Computed values

formula & space group & theory & intrinsic conductivity per unit relaxation time (σ/τ) along the best-conducting principal axis at T = 900 K [×10¹⁸ per Ω m s] & undoped electrical conductivity normalised by relaxation time τ (second principal axis, 900 K) [×10¹⁸ per Ω m s] & electrical conductivity divided by relaxation time (undoped, third-best conducting axis, 900 K) [×10¹⁸ per Ω m s] \\
\hline
KC3O4N3 & C2/m & HSE06 with spin–orbit coupling & 0.00041 & 0.00026 & 0.00019 \\